When Sn₂ZnLa [I4/mmm, #139] is calculated with r²SCAN, the cell volume (Z = 4) is 412.5 Å³.
When InBiSrBaO₆ [P4₂/nnm, #134] is calculated with r²SCAN, the conventional cell volume is 588.8 Å³, the number of atoms in the cell is 40 and the volume per atom is 14.72 Å³.
We ran r²SCAN on VMnFeGa [F-43m] (remark: doubtful) and found that its conventional cell volume (16 atoms) is 212.8 Å³ and its volume per atom is 13.30 Å³.
We ran r²SCAN on Mo₂Ta₃B₆ [Cmmm, #65] and found that its unit cell volume is 226.6 Å³, its number of formula units Z is 2 and its volume per atom is 10.30 Å³.